Q: What does r²SCAN+SOC give for hole carriers in LuCuO2 (R-3m, No. 166)?
A: The Seebeck coefficient S at T = 300 K and doping concentration 1e+18 cm⁻³ is 793 μV K⁻¹, the Seebeck coefficient S at T = 300 K and doping concentration 1e+19 cm⁻³ is 594 μV K⁻¹, the Seebeck coefficient S at T = 300 K and doping concentration 1e+20 cm⁻³ is 396 μV K⁻¹ and the Seebeck coefficient S at T = 300 K and doping concentration 1e+21 cm⁻³ is 199 μV K⁻¹.

Task: estimate the HSE06+SOC result for electron transport in CaGe2O5 (P-1, No. 2).
Answer: Seebeck coefficient S at T = 300 K and doping concentration 1e+18 cm⁻³ -361 μV K⁻¹, Seebeck coefficient S at T = 300 K and doping concentration 1e+19 cm⁻³ -175 μV K⁻¹ and Seebeck coefficient S at T = 300 K and doping concentration 1e+20 cm⁻³ -50 μV K⁻¹

Q: What does r²SCAN+SOC give for hole carriers in Zr2ON2 (P1, No. 1)?
A: The Seebeck coefficient S at T = 300 K and doping concentration 1e+18 cm⁻³ is 610 μV K⁻¹, the Seebeck coefficient S at T = 300 K and doping concentration 1e+19 cm⁻³ is 412 μV K⁻¹, the Seebeck coefficient S at T = 300 K and doping concentration 1e+20 cm⁻³ is 221 μV K⁻¹ and the Seebeck coefficient S at T = 300 K and doping concentration 1e+21 cm⁻³ is 59 μV K⁻¹.

Q: What does r²SCAN+SOC give for electron transport in BaMoON2 (C222_1, No. 20) (remark: The undoped crystal's own electrons and holes change the coefficient by 10 μV/K or more up to 10¹⁸ per cm³ at 900 K, and the second set's often at heavier doping and lower temperature too. Those values hang on the gap, and on giving electrons and holes the same relaxation time. r2SCAN usually makes a gap too narrow. HSE06 gives these bands a gap of 1.85 eV)?
A: The Seebeck coefficient S at T = 300 K and doping concentration 1e+18 cm⁻³ is -526 μV K⁻¹, the Seebeck coefficient S at T = 300 K and doping concentration 1e+19 cm⁻³ is -329 μV K⁻¹, the Seebeck coefficient S at T = 300 K and doping concentration 1e+20 cm⁻³ is -145 μV K⁻¹ and the Seebeck coefficient S at T = 300 K and doping concentration 1e+21 cm⁻³ is -39 μV K⁻¹.

Q: What does HSE06+SOC give for electron transport in SrMg2As2 (P-3m1, No. 164)?
A: The Seebeck coefficient S at T = 300 K and doping concentration 1e+18 cm⁻³ is -529 μV K⁻¹, the Seebeck coefficient S at T = 300 K and doping concentration 1e+19 cm⁻³ is -332 μV K⁻¹, the Seebeck coefficient S at T = 300 K and doping concentration 1e+20 cm⁻³ is -150 μV K⁻¹ and the Seebeck coefficient S at T = 300 K and doping concentration 1e+21 cm⁻³ is -36 μV K⁻¹.

Q: What does r²SCAN+SOC give for hole carriers in Ba2TeSe2 (I4/mmm, No. 139)?
A: The Seebeck coefficient S at T = 300 K and doping concentration 1e+18 cm⁻³ is 543 μV K⁻¹, the Seebeck coefficient S at T = 300 K and doping concentration 1e+19 cm⁻³ is 353 μV K⁻¹, the Seebeck coefficient S at T = 300 K and doping concentration 1e+20 cm⁻³ is 209 μV K⁻¹ and the Seebeck coefficient S at T = 300 K and doping concentration 1e+21 cm⁻³ is 73 μV K⁻¹.

Task: estimate the r²SCAN+SOC result for hole carriers in La2Si3O9 (P6_3/m, No. 176).
Answer: Seebeck coefficient S at T = 300 K and doping concentration 1e+18 cm⁻³ 702 μV K⁻¹, Seebeck coefficient S at T = 300 K and doping concentration 1e+19 cm⁻³ 504 μV K⁻¹, Seebeck coefficient S at T = 300 K and doping concentration 1e+20 cm⁻³ 308 μV K⁻¹ and Seebeck coefficient S at T = 300 K and doping concentration 1e+21 cm⁻³ 122 μV K⁻¹

Task: estimate the HSE06+SOC result for electrons in layered antiperovskite Li7O2Br3 (I4/mmm).
Answer: Seebeck coefficient S at T = 300 K and doping concentration 1e+18 cm⁻³ -392 μV K⁻¹, Seebeck coefficient S at T = 300 K and doping concentration 1e+19 cm⁻³ -202 μV K⁻¹, Seebeck coefficient S at T = 300 K and doping concentration 1e+20 cm⁻³ -63 μV K⁻¹ and Seebeck coefficient S at T = 300 K and doping concentration 1e+21 cm⁻³ -46 μV K⁻¹

Task: estimate the r²SCAN+SOC result for electron transport in ordered Cu3Ta0.5Nb0.5S4 (P-4m2, No. 115).
Answer: Seebeck coefficient S at T = 300 K and doping concentration 1e+18 cm⁻³ -575 μV K⁻¹, Seebeck coefficient S at T = 300 K and doping concentration 1e+19 cm⁻³ -379 μV K⁻¹, Seebeck coefficient S at T = 300 K and doping concentration 1e+20 cm⁻³ -203 μV K⁻¹ and Seebeck coefficient S at T = 300 K and doping concentration 1e+21 cm⁻³ -79 μV K⁻¹

Q: What does HSE06+SOC give for hole carriers in Ba3CrN3 (P6_3/m, No. 176)?
A: The Seebeck coefficient S at T = 300 K and doping concentration 1e+18 cm⁻³ is -13 μV K⁻¹, the Seebeck coefficient S at T = 300 K and doping concentration 1e+19 cm⁻³ is -13 μV K⁻¹, the Seebeck coefficient S at T = 300 K and doping concentration 1e+20 cm⁻³ is -8 μV K⁻¹ and the Seebeck coefficient S at T = 300 K and doping concentration 1e+21 cm⁻³ is -10 μV K⁻¹.

Task: estimate the r²SCAN+SOC result for electrons in ZrTi2Ni9 (R-3m) (remark: The undoped crystal's own electrons and holes change the coefficient by 10 μV/K or more up to 10²¹ per cm³ at 300 K, up to 10²¹ at 600 K and up to 10²¹ at 900 K, and the second set's often at heavier doping and lower temperature too. Those values, of which some even have their sign reversed, hang on the overlap, and on giving electrons and holes the same relaxation time. HSE06 gives these bands no gap).
Answer: Seebeck coefficient S at T = 300 K and doping concentration 1e+18 cm⁻³ -15 μV K⁻¹, Seebeck coefficient S at T = 300 K and doping concentration 1e+19 cm⁻³ -15 μV K⁻¹, Seebeck coefficient S at T = 300 K and doping concentration 1e+20 cm⁻³ -15 μV K⁻¹ and Seebeck coefficient S at T = 300 K and doping concentration 1e+21 cm⁻³ -14 μV K⁻¹

Q: What does r²SCAN+SOC give for hole carriers in ordered GeSe0.75S0.25 (P-1, No. 2) (remark: The undoped crystal's own electrons and holes change the coefficient by 10 μV/K or more up to 10¹⁸ per cm³ at 900 K, and the second set's often at heavier doping and lower temperature too. Those values hang on the gap, and on giving electrons and holes the same relaxation time. r2SCAN usually makes a gap too narrow. HSE06 gives these bands a gap of 1.43 eV)?
A: The Seebeck coefficient S at T = 300 K and doping concentration 1e+18 cm⁻³ is 528 μV K⁻¹, the Seebeck coefficient S at T = 300 K and doping concentration 1e+19 cm⁻³ is 332 μV K⁻¹, the Seebeck coefficient S at T = 300 K and doping concentration 1e+20 cm⁻³ is 160 μV K⁻¹ and the Seebeck coefficient S at T = 300 K and doping concentration 1e+21 cm⁻³ is 56 μV K⁻¹.

Task: estimate the HSE06+SOC result for electron transport in TiPdSi (Pnma, No. 62).
Answer: Seebeck coefficient S at T = 300 K and doping concentration 1e+18 cm⁻³ 30 μV K⁻¹, Seebeck coefficient S at T = 300 K and doping concentration 1e+19 cm⁻³ 28 μV K⁻¹, Seebeck coefficient S at T = 300 K and doping concentration 1e+20 cm⁻³ 14 μV K⁻¹ and Seebeck coefficient S at T = 300 K and doping concentration 1e+21 cm⁻³ -28 μV K⁻¹

Task: estimate the r²SCAN+SOC result for electrons in Ba2ZrTiO6 (Fm-3m).
Answer: Seebeck coefficient S at T = 300 K and doping concentration 1e+18 cm⁻³ -621 μV K⁻¹, Seebeck coefficient S at T = 300 K and doping concentration 1e+19 cm⁻³ -424 μV K⁻¹, Seebeck coefficient S at T = 300 K and doping concentration 1e+20 cm⁻³ -236 μV K⁻¹ and Seebeck coefficient S at T = 300 K and doping concentration 1e+21 cm⁻³ -88 μV K⁻¹

Q: What does r²SCAN+SOC give for electrons in Ba8Bi4H2O (I4/mmm) (remark: The undoped crystal's own electrons and holes change the coefficient by 10 μV/K or more up to 10¹⁸ per cm³ at 600 K and up to 10¹⁹ at 900 K, and the second set's often at heavier doping and lower temperature too. Those values, of which some even have their sign reversed, hang on the gap, and on giving electrons and holes the same relaxation time. r2SCAN usually makes a gap too narrow)?
A: The Seebeck coefficient S at T = 300 K and doping concentration 1e+18 cm⁻³ is -338 μV K⁻¹, the Seebeck coefficient S at T = 300 K and doping concentration 1e+19 cm⁻³ is -166 μV K⁻¹, the Seebeck coefficient S at T = 300 K and doping concentration 1e+20 cm⁻³ is -86 μV K⁻¹ and the Seebeck coefficient S at T = 300 K and doping concentration 1e+21 cm⁻³ is -42 μV K⁻¹.

Q: What does r²SCAN+SOC give for electron transport in AgAuTeSe3 (P2_1/m, No. 11) (remark: The undoped crystal's own electrons and holes change the coefficient by 10 μV/K or more up to 10¹⁹ per cm³ at 300 K, up to 10²⁰ at 600 K and up to 10²⁰ at 900 K, and the second set's often at heavier doping and lower temperature too. Those values, of which some even have their sign reversed, hang on the overlap, and on giving electrons and holes the same relaxation time. r2SCAN can close a real gap. HSE06 gives these bands a gap of 0.28 eV)?
A: The Seebeck coefficient S at T = 300 K and doping concentration 1e+18 cm⁻³ is 11 μV K⁻¹, the Seebeck coefficient S at T = 300 K and doping concentration 1e+19 cm⁻³ is -34 μV K⁻¹, the Seebeck coefficient S at T = 300 K and doping concentration 1e+20 cm⁻³ is -72 μV K⁻¹ and the Seebeck coefficient S at T = 300 K and doping concentration 1e+21 cm⁻³ is -40 μV K⁻¹.

Task: estimate the HSE06+SOC result for electrons in SnP2Se3S3 (R3).
Answer: Seebeck coefficient S at T = 300 K and doping concentration 1e+18 cm⁻³ -368 μV K⁻¹, Seebeck coefficient S at T = 300 K and doping concentration 1e+19 cm⁻³ -182 μV K⁻¹, Seebeck coefficient S at T = 300 K and doping concentration 1e+20 cm⁻³ -82 μV K⁻¹ and Seebeck coefficient S at T = 300 K and doping concentration 1e+21 cm⁻³ -59 μV K⁻¹

Q: What does HSE06+SOC give for hole carriers in Zn2In2S5 (R3m, No. 160)?
A: The Seebeck coefficient S at T = 300 K and doping concentration 1e+18 cm⁻³ is 524 μV K⁻¹, the Seebeck coefficient S at T = 300 K and doping concentration 1e+19 cm⁻³ is 329 μV K⁻¹, the Seebeck coefficient S at T = 300 K and doping concentration 1e+20 cm⁻³ is 155 μV K⁻¹ and the Seebeck coefficient S at T = 300 K and doping concentration 1e+21 cm⁻³ is 19 μV K⁻¹.

Q: What does HSE06+SOC give for hole carriers in zirconium chloride (P2/c, No. 13)?
A: The Seebeck coefficient S at T = 300 K and doping concentration 1e+18 cm⁻³ is 688 μV K⁻¹, the Seebeck coefficient S at T = 300 K and doping concentration 1e+19 cm⁻³ is 490 μV K⁻¹, the Seebeck coefficient S at T = 300 K and doping concentration 1e+20 cm⁻³ is 295 μV K⁻¹ and the Seebeck coefficient S at T = 300 K and doping concentration 1e+21 cm⁻³ is 124 μV K⁻¹.

Task: estimate the r²SCAN+SOC result for hole carriers in lanthanum monosilicate (C2/c, No. 15).
Answer: Seebeck coefficient S at T = 300 K and doping concentration 1e+18 cm⁻³ 645 μV K⁻¹, Seebeck coefficient S at T = 300 K and doping concentration 1e+19 cm⁻³ 447 μV K⁻¹, Seebeck coefficient S at T = 300 K and doping concentration 1e+20 cm⁻³ 253 μV K⁻¹ and Seebeck coefficient S at T = 300 K and doping concentration 1e+21 cm⁻³ 77 μV K⁻¹

Q: What does r²SCAN+SOC give for holes in Ca5(AsO4)3F (P-1) (remark: The holes are so heavy that they may hop rather than move in bands, which the calculation assumes)?
A: The Seebeck coefficient S at T = 300 K and doping concentration 1e+18 cm⁻³ is 766 μV K⁻¹, the Seebeck coefficient S at T = 300 K and doping concentration 1e+19 cm⁻³ is 568 μV K⁻¹, the Seebeck coefficient S at T = 300 K and doping concentration 1e+20 cm⁻³ is 371 μV K⁻¹ and the Seebeck coefficient S at T = 300 K and doping concentration 1e+21 cm⁻³ is 185 μV K⁻¹.

Task: estimate the HSE06+SOC result for electron transport in Mg2ZnSe2S (Cmc2_1, No. 36).
Answer: Seebeck coefficient S at T = 300 K and doping concentration 1e+18 cm⁻³ -292 μV K⁻¹, Seebeck coefficient S at T = 300 K and doping concentration 1e+19 cm⁻³ -119 μV K⁻¹ and Seebeck coefficient S at T = 300 K and doping concentration 1e+20 cm⁻³ -31 μV K⁻¹

Task: estimate the r²SCAN+SOC result for hole carriers in hawleyite (cadmium monosulfide).
Answer: Seebeck coefficient S at T = 300 K and doping concentration 1e+18 cm⁻³ 598 μV K⁻¹, Seebeck coefficient S at T = 300 K and doping concentration 1e+19 cm⁻³ 401 μV K⁻¹, Seebeck coefficient S at T = 300 K and doping concentration 1e+20 cm⁻³ 215 μV K⁻¹ and Seebeck coefficient S at T = 300 K and doping concentration 1e+21 cm⁻³ 71 μV K⁻¹

Q: What does HSE06+SOC give for electron transport in Mg2InSbO6 (R3, No. 146)?
A: The Seebeck coefficient S at T = 300 K and doping concentration 1e+18 cm⁻³ is -351 μV K⁻¹, the Seebeck coefficient S at T = 300 K and doping concentration 1e+19 cm⁻³ is -166 μV K⁻¹ and the Seebeck coefficient S at T = 300 K and doping concentration 1e+20 cm⁻³ is -47 μV K⁻¹.

Q: What does HSE06+SOC give for hole carriers in ordered Sr2.5Ca0.5AlO4F (Fmm2, No. 42)?
A: The Seebeck coefficient S at T = 300 K and doping concentration 1e+18 cm⁻³ is 662 μV K⁻¹, the Seebeck coefficient S at T = 300 K and doping concentration 1e+19 cm⁻³ is 464 μV K⁻¹, the Seebeck coefficient S at T = 300 K and doping concentration 1e+20 cm⁻³ is 273 μV K⁻¹ and the Seebeck coefficient S at T = 300 K and doping concentration 1e+21 cm⁻³ is 104 μV K⁻¹.

Q: What does HSE06+SOC give for electrons in BaSF (C2/m)?
A: The Seebeck coefficient S at T = 300 K and doping concentration 1e+18 cm⁻³ is -648 μV K⁻¹, the Seebeck coefficient S at T = 300 K and doping concentration 1e+19 cm⁻³ is -451 μV K⁻¹, the Seebeck coefficient S at T = 300 K and doping concentration 1e+20 cm⁻³ is -259 μV K⁻¹ and the Seebeck coefficient S at T = 300 K and doping concentration 1e+21 cm⁻³ is -104 μV K⁻¹.

Task: estimate the HSE06+SOC result for hole carriers in BaAl2Te2Se2 (Cccm, No. 66).
Answer: Seebeck coefficient S at T = 300 K and doping concentration 1e+18 cm⁻³ 512 μV K⁻¹, Seebeck coefficient S at T = 300 K and doping concentration 1e+19 cm⁻³ 316 μV K⁻¹, Seebeck coefficient S at T = 300 K and doping concentration 1e+20 cm⁻³ 138 μV K⁻¹ and Seebeck coefficient S at T = 300 K and doping concentration 1e+21 cm⁻³ 30 μV K⁻¹

Task: estimate the HSE06 result for electron transport in CsDyS2 (R-3m, No. 166).
Answer: Seebeck coefficient S at T = 300 K and doping concentration 1e+18 cm⁻³ -509 μV K⁻¹, Seebeck coefficient S at T = 300 K and doping concentration 1e+19 cm⁻³ -313 μV K⁻¹, Seebeck coefficient S at T = 300 K and doping concentration 1e+20 cm⁻³ -135 μV K⁻¹ and Seebeck coefficient S at T = 300 K and doping concentration 1e+21 cm⁻³ -35 μV K⁻¹

Task: estimate the HSE06+SOC result for holes in Nb12WO33 (C2) (remark: The holes are so heavy that they may hop rather than move in bands, which the calculation assumes).
Answer: Seebeck coefficient S at T = 300 K and doping concentration 1e+18 cm⁻³ 695 μV K⁻¹, Seebeck coefficient S at T = 300 K and doping concentration 1e+19 cm⁻³ 497 μV K⁻¹, Seebeck coefficient S at T = 300 K and doping concentration 1e+20 cm⁻³ 299 μV K⁻¹ and Seebeck coefficient S at T = 300 K and doping concentration 1e+21 cm⁻³ 112 μV K⁻¹

Task: estimate the HSE06+SOC result for hole carriers in Sr6ZrO8 (Fm-3m, No. 225).
Answer: Seebeck coefficient S at T = 300 K and doping concentration 1e+18 cm⁻³ 774 μV K⁻¹, Seebeck coefficient S at T = 300 K and doping concentration 1e+19 cm⁻³ 576 μV K⁻¹, Seebeck coefficient S at T = 300 K and doping concentration 1e+20 cm⁻³ 378 μV K⁻¹ and Seebeck coefficient S at T = 300 K and doping concentration 1e+21 cm⁻³ 185 μV K⁻¹

Task: estimate the r²SCAN+SOC result for electron transport in Ga2MoO6 (P4_2/mnm, No. 136) (remark: The undoped crystal's own electrons and holes change the coefficient by 10 μV/K or more up to 10¹⁸ per cm³ at 900 K, and the second set's often at heavier doping and lower temperature too. Those values hang on the gap, and on giving electrons and holes the same relaxation time. r2SCAN usually makes a gap too narrow. HSE06 gives these bands a gap of 2.00 eV).
Answer: Seebeck coefficient S at T = 300 K and doping concentration 1e+18 cm⁻³ -471 μV K⁻¹, Seebeck coefficient S at T = 300 K and doping concentration 1e+19 cm⁻³ -276 μV K⁻¹, Seebeck coefficient S at T = 300 K and doping concentration 1e+20 cm⁻³ -110 μV K⁻¹ and Seebeck coefficient S at T = 300 K and doping concentration 1e+21 cm⁻³ -30 μV K⁻¹

Task: estimate the r²SCAN+SOC result for electrons in InGaF6 (R-3).
Answer: Seebeck coefficient S at T = 300 K and doping concentration 1e+18 cm⁻³ -408 μV K⁻¹, Seebeck coefficient S at T = 300 K and doping concentration 1e+19 cm⁻³ -216 μV K⁻¹ and Seebeck coefficient S at T = 300 K and doping concentration 1e+20 cm⁻³ -70 μV K⁻¹